First-principles data

Calculations on orthorhombic Y3Rh8B8 in #21 with DFT-PBE yield a conventional cell volume of 567.7 Å³ and a number of atoms in the cell of 38.